According to DFT-r2SCAN, orthorhombic ZrNiB₄ in Cmmm has an electron-phonon coupling parameter of 0.395 and an electronic mean free path at T = 300 K of 6.789 nm.